compound & space group & system & method & remark & result & measured \\
\hline
CrBaSe3 & Pm-3m & - & PBEsol & not the ground state & bulk modulus 62 GPa & - \\
P-6m2 MoP(0001) on P42/mnm MnO2(110) & - & - & r2SCAN+rVV10 & this method failed a lab check: work of separation & work of separation 3.70 J/m² & - \\
Ni8ZrYB2 & P6/mmm & - & r²SCAN & - & resistivity times mean free path along worst axis 22.0 ×10⁻¹⁶ Ω m² & - \\
Pb3SnTe4 & Pmn21 & (010) surface, ending in 2 Te over 2 Pb, from the bulk band edges & r2SCAN+rVV10 & - & surface electron affinity 3.65 eV & - \\
Al5CoY & P4/mmm & - & HSE06 & - & lowest optical phonon at the zone centre (negative if imaginary) 162.7 cm⁻¹ & - \\
LiAg2UCl8 & P2/m & - & r2SCAN+rVV10 & - & energy above hull 57 meV/atom; cohesive energy 3.57 eV/atom; density 4.17 g/cm³; formation energy with spin-orbit coupling -1.544 eV/atom & - \\
Rh2NiCo & P4/mmm & - & r²SCAN & - & electrons per atom (filled shells, Co 3d) 7.6; band centre from the Fermi level (filled shells, Co 3d) -3.08 eV; electrons per atom (filled shells, Ni 3d) 8.7; band centre from the Fermi level (filled shells, Ni 3d) -2.06 eV; electrons per atom (filled shells, Rh 4d) 8.3; band centre from the Fermi level (filled shells, Rh 4d) -2.93 eV & - \\
rhombohedral barium carbodiimide & - & - & HSE06 & - & net magnetic moment 0.00 μB per atom & - \\
Al3Zn3Zr2 & Pmmm & - & r²SCAN & - & computed band gap 0.00 eV & - \\
film of Zr2Pd on Ga2AsSb (110) & - & - & r2SCAN with HSE06 band edges & this method failed its lab check & electron barrier 0.10 eV; hole barrier 0.31 eV & - \\
ordered ZnSe0.8S0.2 & R3m & - & r²SCAN & - & hole mass (in the ab plane) 0.59 m_e; hole mass (along c) 3.9 m_e & - \\
davemaoite (monocalcium silicate) & Pm-3m & ε_biax = +1.5% in the (110) plane & r²SCAN & - & lowest optical phonon at the zone centre (negative if imaginary) 204.1 cm⁻¹; mean electronic relative permittivity 3.562; long-wavelength refractive index (mean over directions) 1.887 & unstrained CaSiO3 (phase not stated): refractive index 1.63 (powder) \\
RuV3Ti2 & P6_3/mmc & - & r²SCAN & - & states at the Fermi level per eV per atom of its element (Ti 3d) 0.40; states at the Fermi level per eV per atom of its element (V 3d) 0.60; states at the Fermi level per eV per atom of its element (Ru 4d) 0.12 & - \\
Hf4AuGaC2 & P-6m2 & - & r²SCAN & - & electrons per atom (filled shells, Hf 5d) 2.9; band centre from the Fermi level (filled shells, Hf 5d) -2.90 eV; electrons per atom (filled shells, Au 5d) 9.5; band centre from the Fermi level (filled shells, Au 5d) -4.89 eV; electrons per atom (filled shells, Ga 4s) 1.2; band centre from the Fermi level (filled shells, Ga 4s) -5.91 eV & - \\
VSn2Se6 & R-3 & - & rVV10 & not the ground state; doubtful & elastic constant C33 40.21 GPa; elastic constant C44 7.14 GPa; Poisson's ratio (Hill average) 0.343 & - \\
CuIrRh4 & C2/m & - & r²SCAN & - & states at the Fermi level 1.40 per eV per atom & - \\
Ag3K2CsC6 & C2/m & - & optB88-vdW & - & computed band gap 2.56 eV & - \\
La5Ga2Sn2 & Cmce & - & r²SCAN & - & mean Bader charge (La) 1.32 e; mean Bader charge (Ga) -1.55 e; mean Bader charge (Sn) -1.75 e & - \\
PbNiGdLi & F-43m & - & r²SCAN & - & electrons per atom (filled shells, Pb 6s) 1.4; band centre from the valence band top (filled shells, Pb 6s) -9.14 eV; electrons per atom (filled shells, Pb 6p) 3.3; band centre from the valence band top (filled shells, Pb 6p) -2.54 eV & - \\
BaSb3 & C2/m & neutral vacant Sb site (Va_{Sb}), Wyckoff 8j, x = 0.14, y = 0.22, z = 0.8, antimony-rich growth & r2SCAN+rVV10 & - & unrelaxed formation energy 1.32 eV & - \\
Au4GeBi5 & C2/m & - & r2SCAN+rVV10 & - & width of hyperbolic range 0.00 eV; mean interband ε2 from 800 to 2500 nm 68 & - \\
amorphous W77Cu23 & - & - & r²SCAN & a learned potential made the glass; some cells are partly ordered; this method failed its lab check & total thermal conductivity (600 K) 10.7 W/(m K) & - \\
RbLi2Be2F7 & P21/c & - & r²SCAN & - & electron mass (at 3° from a) 0.61 m_e; electron mass (along b) 0.64 m_e; electron mass (at 3° from the normal to the ab plane) 0.65 m_e & - \\
SOBr2 & P21/m & - & SevenNet-l3i5+D3(BJ) (machine-learned potential) & - & bulk modulus 12 GPa & - \\